Calculated properties

With DFT-r2SCAN, we obtain for tetragonal Mn3Os3Ga2 in P-4m2 a unit-cell volume (Z = 1) of 108.6 Å³.
With DFT-PBEsol, we obtain for cubic Mn4Rh3AuSb4 in P-43m a cell volume (Z = 1) of 224.6 Å³.
Calculations on orthorhombic Ba3Ge5 in Cmcm with DFT (LDA) yield a unit cell volume (Z = 4) of 858.9 Å³.
Calculations on tetragonal La2FeAl4Ge2 in I4/mmm with DFT-r2SCAN yield a volume of the unit cell of 368.6 Å³ and a number of atoms in the cell of 18.
Calculations on cubic InAl2Sn in Fm-3m with DFT-HSE06 yield a unit cell volume of 354.5 Å³ and a number of formula units Z of 4.
With DFT-r2SCAN, we obtain for tetragonal Pb6(BAs4O16)(AsO4) in P-4 a volume of the conventional unit cell of 508.5 Å³ and a number of atoms in the cell of 32.
With DFT-r2SCAN, we obtain for BaIrAl3 in Pm-3m a cell volume (Z = 1) of 113.0 Å³.
Calculations on monoclinic Sb2GaAl2As5 in Cm with PET-MAD-S 1.6 (machine-learned potential) yield a conventional cell volume (Z = 2) of 513.7 Å³.
Calculations on rhombohedral IrCu in R-3m with DFT-PBEsol yield a volume of the unit cell (hexagonal axes) of 77.62 Å³ and a number of formula units Z of 3.
Calculations on cubic germanium selenide with revPBE yield a cell volume V of 184.7 Å³ and a number of atoms in the cell of 8.
Calculations on trigonal Nb2WVC4 in P3m1 with DFT (LDA) yield a unit-cell volume (Z = 1) of 82.94 Å³.
Calculations on cubic NaSrAlH6 in F-43m with PET-MAD-S 1.6 (machine-learned potential) yield a cell volume V (Z = 4) of 407.1 Å³.